Computed values

Bi3AsS3 (space group P21/m)
functional: r²SCAN+rVV10
bulk modulus of elasticity: 32 GPa

Ta4GaC2P (space group P-6m2)
functional: DFT-r2SCAN
ħω_p (intraband, unscreened): 4.72 eV
minimum unscreened plasma energy over polarizations: 2.79 eV
ħω of the lowest plasmon: 21.79 eV
solar absorptance αs (opaque): 44 %
luminous transmittance of a 10 nm thick film: 26 %
hyperbolic bandwidth: 0.00 eV

seligmannite PbCuAsS3, neutral As-on-S antisite defect (AsS) (site 4 of 4), supercell of 24 atoms
functional: B3LYP
calculated widest DOS gap near the Fermi level EF: 0.857 eV
calculated HOMO-LUMO energy gap ΔEHL: 0.855 eV
total spin moment per cell: 1 μ_B
maximum site-projected spin moment: 0.290 μ_B
experimental value: undoped PbCuAsS3 (orthorhombic, Pmn21): band gap 1.31 eV

Au3MoHf4 (space group P4/mmm)
functional: DFT-r2SCAN
Hf 5d PDOS at EF (states/eV/Hf atom): 0.95
Mo 4d PDOS at EF (states/eV/Mo atom): 0.90
Au 5d PDOS at EF (states/eV/Au atom): 0.15

NbSnO4 (space group Cm)
functional: DFT-r2SCAN
number of 5s electrons per tin atom in filled states: 1.2
barycentre of the filled part of the Sn 5s band referenced to the valence band edge Ev: -4.91 eV
number of 5p electrons per tin atom in filled states: 0.9
barycentre of the filled part of the Sn 5p band referenced to the valence band edge Ev: -4.75 eV
number of 4d electrons per niobium atom in filled states: 2.5
barycentre of the filled part of the Nb 4d band referenced to the valence band edge Ev: -5.37 eV

AgY2Si2 (space group P4/mbm)
functional: DFT-r2SCAN
volume: 20.9 A^3/atom

Al3NiPtIr (space group P4mm)
functional: DFT (LDA)
N(E) within ~0.2 eV of EF: 0.307 states/eV per atom

AgFeSe2O6 (space group Pna21)
functional: r²SCAN+U
incompressibility: 55 GPa

Rb3U3TiS8 (space group R-3m)
functional: r²SCAN+rVV10
minimum Ti–S interatomic distance: 2.61 Å
minimum U–S interatomic distance: 2.75 Å
minimum Rb–S interatomic distance: 3.28 Å

SnLiI3 (space group Cmc21)
functional: r²SCAN+rVV10
E above hull: 25 meV/atom
E_coh per atom: 2.72 eV per atom
mass per unit volume: 4.37 g/cm³
formation enthalpy with spin-orbit coupling: -0.817 eV per atom

Fe5Sr4BaO15 (space group P4/mmm)
functional: DFT-HSE06
calculated VBM–CBM gap: 0.00 eV

CdZr2 (space group I4/mmm)
functional: DFT-r2SCAN
number of interstitial electrons per formula unit: 0.08

RhCo2FeN (space group P4/mmm)
functional: DFT-r2SCAN
DOS at EF: 0.60 per eV per atom

VNbO4 (space group I41/a)
functional: HISS
magnetic moment per atom: 0.33 μ_B/atom

InP, Pt(i) migration, 1+ charge state, unpaired electrons: 1
functional: DFT-r2SCAN
Em (3D): 0.98 eV

Ho3TbS6 (space group P21/m), Cl substituting for S (ClS), site multiplicity 2, Wyckoff letter e, coordinates 0.81 0.25 0.25
functional: DFT-HSE06
remark: 4f levels left out
(+1/0) CTL above the VBM: 1.86 eV
(+1/0) CTL below the CBM: 0.04 eV

GaSe(0001) [P63/mmc]/hexagonal InGaO3(0001)
functional: r²SCAN+rVV10
work of separation per unit area: 0.260 J m-2
minimum interfacial distance: 3.20 Å
interface dipole potential step ΔV: -0.296 eV

GdAlSi (space group I41md)
functional: DFT-r2SCAN
mass per unit volume: 5.70 g/cm³
ΔE vs. competing phases: -42 meV/atom
E_coh per atom: 4.76 eV per atom
total DOS at the Fermi energy: 0.08 per eV per atom

CuSrTeF (space group P4/nmm)
functional: r²SCAN+rVV10
magnetic moment per atom: 0.00 μ_B/atom

Sb4Se4Br3Cl (space group Cm)
functional: r²SCAN+D3(BJ)
remark: without LO-TO splitting
ω_max(Γ): 226 cm^-1

BeB2C2 (space group Pmmn), (011)-oriented surface, terminated by 2 C, with Be beneath, from the bulk band edges
functional: DFT-HSE06
surface electron affinity: 4.79 eV

MnLaBaS4 (space group Cmcm)
functional: DFT-r2SCAN
Ba 5d PDOS at EF (states/eV/Ba atom): 0.022
La 5d PDOS at EF (states/eV/La atom): 0.018
La 4f PDOS at EF (states/eV/La atom): 0.010
Mn 3d PDOS at EF (states/eV/Mn atom): 0.25
S 3p PDOS at EF (states/eV/S atom): 0.13

TiCsS2 (space group Immm)
functional: DFT-r2SCAN
mass per unit volume: 3.10 g/cm³
E_coh per atom: 4.43 eV per atom

BiRbTe2 (space group R-3m)
functional: DFT-PBEsol
volume: 37.8 A^3/atom

moissanite-6H (SiC), (11-20) biaxial strain, ε = +3%
functional: WC
calculated VBM–CBM gap: 1.65 eV
experimental value: unstrained SiC (6H, P63mc): band gap 2.86 eV (300 K)

R-3m B13C2(0001) on Fm-3m K2SiF6(111)
functional: r²SCAN+rVV10 with HSE06 band edges
remark: this method failed a lab check: a barrier's change between two metals on one substrate
n-type SBH: 5.63 eV
p-type SBH: 4.57 eV

Mo2PdTe3Se3 (space group R3)
functional: DFT-HSE06
remark: doubtful: it includes the strain energy of another functional's geometry
E_f: -0.25 eV per atom

chalcopyrite ZnSiAs2, at 6 GPa
functional: DFT-HSE06
calculated min. direct gap: 1.673 eV
experimental value: ZnSiAs2 (chalcopyrite, I-42d) at ambient pressure: smallest direct gap 2.12 eV (300 K, A transition, pseudodirect material)

Mn3OF5 (space group C2/m)
functional: r²SCAN+U
me*: 2.70 m_0

Mn3Ge (space group Pmmn)
functional: DFT-r2SCAN
calculated VBM–CBM gap: 0.00 eV
experimental value: Mn3Ge (phase not stated): band gap 0 eV (a metal, no gap)

KSn2P3O12 (space group R-3c)
functional: DFT-HSE06
calculated min. direct gap: 5.34 eV
calculated band gap with SOC: 5.34 eV
calculated minimum direct band gap with spin-orbit coupling: 5.34 eV

Ba4Si3GeO12 (space group P1)
functional: DFT-PBEsol
average distance between Ge and its 4 nearest neighbours: 1.768 Å